First-principles data

NaSr₂Y₂AsS₄ [C2/m, #12] (carriers: holes) was studied in HSE06 with spin-orbit coupling where it matters, at 300 K, where its hole density-of-states effective mass (HSE06) equals 0.93 m_0.